Computed values

Ti3Ta3C2N4 (P3m1, trigonal) was studied in r2SCAN, where its cell volume equals 123.4 Å³ and its number of atoms in the cell equals 12. Nb3GeN (Cmcm, orthorhombic) was studied in PET-OMat-S (machine-learned potential), where its cell volume (20 atoms) equals 296.3 Å³. Ta4Mn6NiAu (P-3m1) was studied in MACE-MPA-0 (machine-learned potential), where its cell volume (Z = 1) equals 164.7 Å³ and its volume per atom equals 13.72 Å³. Sr2Bi2S5 (Pnma, orthorhombic) was studied in r2SCAN+rVV10, where its cell volume equals 935.3 Å³ and its number of atoms in the cell equals 36. Cu2MgSiSe4 (Pmn21, orthorhombic) was studied in HSEsol, where its cell volume equals 345.4 Å³ and its number of formula units Z equals 2. Ti4IrCo (P4/mmm) was studied in PET-OMat-S (machine-learned potential), where its cell volume equals 89.50 Å³, its number of formula units Z equals 1 and its volume per atom equals 14.92 Å³. Within HISS, In5GaAs2P4 (C2, monoclinic) is found to have a cell volume of 602.4 Å³ and a number of atoms in the cell of 24. Within r2SCAN, CaPb (P4/mmm, tetragonal) is found to have a cell volume of 59.13 Å³ and a number of formula units Z of 1. Within LDA, cadmium diarsenide (I4122, tetragonal) is found to have a cell volume of 288.7 Å³, a number of atoms in the cell of 12 and a volume per atom of 24.06 Å³. Within r2SCAN, Sc5Ir19P12 (P-62m) is found to have a cell volume of 529.9 Å³, a number of formula units Z of 1 and a volume per atom of 14.72 Å³. Within r2SCAN+rVV10, L12 TaRh3 (Pm-3m, cubic) is found to have a cell volume (Z = 1) of 57.59 Å³. Within PBEsol, chalcopyrite copper thiogallate is found to have a cell volume of 292.6 Å³ and a number of atoms in the cell of 16. hexagonal pentatitanium trisilicide was studied in B3LYP, where its cell volume (16 atoms) equals 249.0 Å³. InAlP2 (Cm, monoclinic) was studied in PBEsol, where its cell volume equals 546.1 Å³ and its number of formula units Z equals 6. Ag2GaBO4 (I-4, tetragonal) was studied in PBEsol+D3, where its cell volume (16 atoms) equals 177.4 Å³. chalcopyrite zinc tin antimonide was studied in PBEsol, where its cell volume equals 497.2 Å³ and its number of formula units Z equals 4.